Computed values

Task: estimate the r2SCAN result for PtTh2P2 (space group P6_3/mmc, no. 194).
Answer: density of states at the Fermi level with spin-orbit coupling 0.22 per eV per atom

Q: What does r2SCAN+rVV10 give for PdSrSb (space group P-6m2, no. 187)?
A: The density of states at the Fermi level with spin-orbit coupling is 0.49 per eV per atom.

Task: estimate the r2SCAN result for IrBaO3 (space group P6_3/mmc, no. 194).
Answer: density of states at the Fermi level with spin-orbit coupling 0.46 per eV per atom

Q: What does r2SCAN give for Au2Cu5Si (space group I4/mmm, no. 139)?
A: The density of states at the Fermi level with spin-orbit coupling is 0.28 per eV per atom.

Q: What does r2SCAN+rVV10 give for In4MgY3Te8 (space group R-3m, no. 166)?
A: The density of states at the Fermi level with spin-orbit coupling is 0.21 per eV per atom.

Q: What does r2SCAN give for TaZrCr2O8 (space group Cmmm, no. 65)?
A: The density of states at the Fermi level with spin-orbit coupling is 0.27 per eV per atom and the cohesive energy including spin-orbit coupling is 6.40 eV atom⁻¹.

Q: What does r2SCAN give for Fe2PuAsN (space group Cmcm, no. 63)?
A: The density of states at the Fermi level with spin-orbit coupling is 0.69 per eV per atom.

Task: estimate the r2SCAN result for Rh6YbAs4 (space group P-6m2, no. 187).
Answer: density of states at the Fermi level with spin-orbit coupling 1.11 per eV per atom

Q: What does r2SCAN give for Pd12TiSb3 (space group P4/mmm, no. 123)?
A: The density of states at the Fermi level with spin-orbit coupling is 0.64 per eV per atom.

Task: estimate the r2SCAN result for Sn4Pd15Zr (space group P4/mmm, no. 123).
Answer: density of states at the Fermi level with spin-orbit coupling 0.20 per eV per atom

Task: estimate the r2SCAN+rVV10 result for WTeSe (space group C2/m, no. 12).
Answer: density of states at the Fermi level with spin-orbit coupling 0.23 per eV per atom

Task: estimate the r2SCAN result for Sn4Au2Ba3 (space group C2/m, no. 12).
Answer: density of states at the Fermi level with spin-orbit coupling 0.51 per eV per atom

Q: What does r2SCAN give for TaVPdAu (space group P4mm)?
A: The density of states at the Fermi level with spin-orbit coupling is 0.43 per eV per atom.

Task: estimate the r2SCAN result for MgSbH (space group P2/m, no. 10).
Answer: density of states at the Fermi level with spin-orbit coupling 0.16 per eV per atom

Q: What does r2SCAN give for Ir6RuFe2 (space group P-1, no. 2)?
A: The density of states at the Fermi level with spin-orbit coupling is 0.97 per eV per atom and the cohesive energy including spin-orbit coupling is 6.01 eV atom⁻¹.

Task: estimate the r2SCAN result for AgPt2Sc4 (space group R-3m, no. 166).
Answer: density of states at the Fermi level with spin-orbit coupling 0.71 per eV per atom

Q: What does r2SCAN give for BiSn4In3 (space group Pmn2_1, no. 31)?
A: The density of states at the Fermi level with spin-orbit coupling is 0.46 per eV per atom.

Task: estimate the r2SCAN result for AuPd2Y2 (space group P4/mbm, no. 127).
Answer: density of states at the Fermi level with spin-orbit coupling 0.56 per eV per atom

Q: What does r2SCAN give for Au5In3 (space group Cmmm)?
A: The density of states at the Fermi level with spin-orbit coupling is 0.35 per eV per atom.

Q: What does r2SCAN give for Pt2ScLaGe2 (space group P-3m1, no. 164)?
A: The density of states at the Fermi level with spin-orbit coupling is 0.32 per eV per atom.

Task: estimate the r2SCAN result for Sn7Gd3 (space group Cmmm, no. 65).
Answer: density of states at the Fermi level with spin-orbit coupling 0.39 per eV per atom

Task: estimate the r2SCAN result for SnRh5Ca2Si2 (space group P4/mbm, no. 127).
Answer: density of states at the Fermi level with spin-orbit coupling 0.22 per eV per atom

Q: What does r2SCAN give for GdPt2Si (space group Pnma)?
A: The density of states at the Fermi level with spin-orbit coupling is 0.35 per eV per atom.

Q: What does r2SCAN give for PtCo3Sc4 (space group Pmmm, no. 47)?
A: The density of states at the Fermi level with spin-orbit coupling is 0.34 per eV per atom and the cohesive energy including spin-orbit coupling is 4.96 eV atom⁻¹.